According to r2SCAN+rVV10, BiPt2Se3 [P-3m1] has a plasma frequency of 4.52 eV, a rms Fermi velocity of 6.91 ×10⁵ m/s, a resistivity times mean free path of 17.4 ×10⁻¹⁶ Ω m², a lowest plasma frequency of 4.33 eV, a highest plasma frequency of 4.61 eV and a resistivity times mean free path along best axis of 17.0 ×10⁻¹⁶ Ω m².
At the PBEsol+U level, GdCu2Al3 [P6/mmm] shows a magnetic moment of 1.19 μB/atom.